DFT results

HSE06 hybrid DFT run on Rb3CuI2 (Immm) finished: conventional cell volume = 607.4 Å³, number of formula units Z = 2, volume per atom = 50.61 Å³
r2SCAN meta-GGA run on PtTe (P42/mmc) finished: cell volume = 106.3 Å³, number of formula units Z = 2
rVV10+SOC run on CsY2TlTe4 (P-6m2) finished: conventional cell volume (Z = 1) = 298.5 Å³
r2SCAN+U run on Mn2OF3 (Amm2) finished: cell volume = 576.5 Å³, number of formula units Z = 8, volume per atom = 12.01 Å³